With r²SCAN, we obtain for BaBiO2(NO3) [Cm] (remark: signs depend on the cell's orientation) a second-order nonlinear coefficient d32 of -2.81 pm/V, a second-order nonlinear coefficient d11 of 2.76 pm/V, a second-order nonlinear coefficient d12 of 2.43 pm/V, a second-order nonlinear coefficient d13 of -0.65 pm/V, a second-order nonlinear coefficient d33 of -0.65 pm/V and a second-order nonlinear coefficient d31 of -0.38 pm/V.

Calculations on TeS [P1] with r²SCAN (remark: signs depend on the cell's orientation) yield a second-order nonlinear coefficient d11 of 279 pm/V, a second-order nonlinear coefficient d12 of -140 pm/V, a second-order nonlinear coefficient d22 of -72.9 pm/V, a second-order nonlinear coefficient d13 of 65.4 pm/V, a second-order nonlinear coefficient d14 of 26.7 pm/V and a second-order nonlinear coefficient d16 of -18.5 pm/V.

With r²SCAN, we obtain for La4As2O4S5 [P1] (remark: signs depend on the cell's orientation) a second-order nonlinear coefficient d32 of -1.99 pm/V, a second-order nonlinear coefficient d33 of 1.36 pm/V, a second-order nonlinear coefficient d14 of 0.90 pm/V and a second-order nonlinear coefficient d16 of 0.56 pm/V.

With r²SCAN, we obtain for Mg2AsPO7 [Cm] (remark: signs depend on the cell's orientation) a second-order nonlinear coefficient d31 of 0.33 pm/V, a second-order nonlinear coefficient d33 of -0.32 pm/V, a second-order nonlinear coefficient d32 of 0.28 pm/V, a second-order nonlinear coefficient d13 of -0.21 pm/V, a second-order nonlinear coefficient d11 of 0.09 pm/V and a second-order nonlinear coefficient d12 of -0.01 pm/V.

With r²SCAN, we obtain for Ag2TeS3 [Cc] (remark: signs depend on the cell's orientation) a second-order nonlinear coefficient d12 of 36.9 pm/V, a second-order nonlinear coefficient d13 of 33.8 pm/V, a second-order nonlinear coefficient d11 of -24.2 pm/V, a second-order nonlinear coefficient d33 of -21.0 pm/V, a second-order nonlinear coefficient d31 of -12.1 pm/V and a second-order nonlinear coefficient d32 of 5.02 pm/V.